Computed values

Calculations on Al2CaAs2 [No. 166] with PET-OMAD-S (machine-learned potential) yield a bulk modulus B of 59 GPa.

With r²SCAN, we obtain for Ga4CoFe [No. 139] a maximum local moment m_max of 1.95 Bohr magnetons, a spontaneous magnetization of 0.07 T and an unsigned degree of spin polarisation at EF of 56 %.

Calculations on Ga2Ir2Ba [No. 139] with r²SCAN yield a reflectance at 450 nm of 47 %, a reflectance at 550 nm of 52 %, a reflectance at 633 nm of 48 % and a reflectance at 650 nm of 48 %.

With r²SCAN+rVV10, we obtain for Zn2SnO6C [No. 2] a crystal density of 5.47 g/cm³, a formation energy with respect to competing phases of 77 meV/atom and a cohesive energy of the solid of 4.82 eV atom⁻¹.

With r²SCAN+rVV10, we obtain for BaIrGa [P4/nmm] an imaginary part of the dielectric constant due to interband transitions at 0.5 eV of 6.6, an imaginary part of the dielectric constant due to interband transitions at 0.75 eV of 32, an imaginary part of the dielectric constant due to interband transitions at 1 eV of 32, an imaginary part of the dielectric constant due to interband transitions at 1.25 eV of 22, an imaginary part of the dielectric constant due to interband transitions at 1.5 eV of 29 and an imaginary part of the dielectric constant due to interband transitions at 2 eV of 15.

Calculations on VRh7 [Fm-3m] with HSE06 yield a volume per atom of 13.4 Å^3/atom.

With r²SCAN, we obtain for RhPSe [No. 198] a hole Fröhlich mass of 0.41 mₑ and an electron Fröhlich mass of 0.66 mₑ.

With r²SCAN, we obtain for Sn2IrLa4 [No. 12] an electronic density of states at the Fermi level N(EF) of 0.95 per eV per atom.